DFT results

Zr2Ru3PdSi3 (Amm2) by PET-OMAD-S (machine-learned potential) -> unit cell volume 267.3 Å³, number of atoms in the cell 18
orthorhombic Na$_4$AgI$_5$ (Immm) by r²SCAN -> unit cell volume (Z = 2) 651.1 Å³, volume per atom 32.55 Å³
TiGeSi2O8 (P3m1) by PET-OMAD-S (machine-learned potential) -> volume of the unit cell (12 atoms) 235.4 Å³
triclinic KLi$_3$GeO$_4$ (P$\bar{1}$) by GGA-PBEsol -> cell volume V (Z = 2) 201.3 Å³
ZrSnTe (P4/nmm) by MACE-MPA-0 (machine-learned potential) -> volume of the conventional unit cell (6 atoms) 146.6 Å³
vanadium dioxide(R) by SevenNet-l3i5 (machine-learned potential) (remark: doubtful: it relaxed to a cell whose proportions differ from the given one's by over 8%) -> unit cell volume (6 atoms) 61.86 Å³
tetragonal WRh$_6$Sn (P4/mmm) by r²SCAN -> unit-cell volume 116.7 Å³, number of atoms in the cell 8
orthorhombic ZrTiPdSi$_3$ (Amm2) by GGA-PBE -> unit cell volume (12 atoms) 194.4 Å³
tetragonal Ag$_2$HgGeSe$_4$ (I$\bar{4}$) by optB88-vdW -> cell volume V (16 atoms) 438.9 Å³, volume per atom 27.43 Å³
hexagonal LuCd$_2$ (P6/mmm) by r2SCAN+rVV10 -> cell volume V 67.86 Å³, number of atoms in the cell 3, volume per atom 22.62 Å³
rhombohedral PdAgSn$_6$ (R$\bar{3}$) by HSE12 -> cell volume (hexagonal axes) 596.2 Å³, number of formula units Z 3, volume per atom 24.84 Å³
trigonal NiPtF$_6$ (P312) by r²SCAN -> volume of the unit cell (8 atoms) 92.19 Å³
trigonal ordered W$_{0.5}$Mo$_{0.5}$SSe (P$\bar{3}$m1) by GFN1-xTB (tight binding) (remark: doubtful: it relaxed to a cell whose proportions differ from the given one's by over 8%) -> cell volume (12 atoms) 219.5 Å³
LiRa4Sb3O12 (Im-3m) by r²SCAN -> volume of the unit cell (40 atoms) 586.8 Å³
CuAl (Pm) by r²SCAN -> unit cell volume 105.9 Å³, number of formula units Z 4
orthorhombic Nb$_5$Mn (Cmmm) by optB88-vdW -> unit cell volume (12 atoms) 202.3 Å³
RbInGeCl6 (P21/c) by r²SCAN -> cell volume V 1085 Å³, number of formula units Z 4, volume per atom 30.14 Å³
monoclinic VMo$_4$Al (C2/m) by r²SCAN -> cell volume (12 atoms) 180.8 Å³, volume per atom 15.07 Å³
tetragonal Sr$_2$MnNbO$_6$ (I4/m) by SOGGA (remark: doubtful: it relaxed to a cell whose proportions differ from the given one's by over 8%) -> conventional cell volume 232.9 Å³, number of atoms in the cell 20
rhombohedral In$_5$AlAs$_6$ (R3) by GGA-PBEsol -> cell volume (hexagonal axes) 978.1 Å³, number of formula units Z 3
trigonal ZrCrGaC (P3m1) by GGA-PBEsol -> unit cell volume 219.1 Å³, number of atoms in the cell 16
rhombohedral InGaS$_3$ (R3m) by optB86b-vdW -> unit cell volume (hexagonal axes) 331.9 Å³, number of formula units Z 3
CaMnIrO4 (P2/m) by SevenNet-0 (machine-learned potential) -> cell volume 95.95 Å³, number of formula units Z 1, volume per atom 13.71 Å³
rhombohedral NiFe (R$\bar{3}$m) by MS2 -> volume of the unit cell (hexagonal axes, Z = 3) 65.31 Å³, volume per atom 10.88 Å³
Sn2ZrTiO6 (P4mm) by PET-MAD-S 1.6 (machine-learned potential) -> unit-cell volume (10 atoms) 137.9 Å³, volume per atom 13.79 Å³
tetragonal Sr$_2$TiNbO$_6$ (P4/mmm) by GGA-PBE -> unit cell volume 128.5 Å³, number of atoms in the cell 10
B20 cobalt monosilicide by GGA-PBEsol -> unit cell volume (8 atoms) 85.11 Å³, volume per atom 10.64 Å³
tetragonal NaMg$_2$AlSe$_4$ (I$\bar{4}$2m) by GGA-PBEsol -> volume of the conventional unit cell 417.8 Å³, number of formula units Z 2
orthorhombic MgCd$_3$Ga$_5$ (Fmm2) by HISS -> unit cell volume 711.3 Å³, number of formula units Z 4
orthorhombic CsAlSiO$_4$ (Pnc2) by GGA-PBEsol -> volume of the unit cell 462.8 Å³, number of formula units Z 4
rock-salt calcium selenide by GGA-PBEsol -> cell volume V (Z = 4) 202.0 Å³, volume per atom 25.25 Å³
KCl (P63/mmc) by DFT-LDA -> unit cell volume 140.9 Å³, number of formula units Z 2, volume per atom 35.22 Å³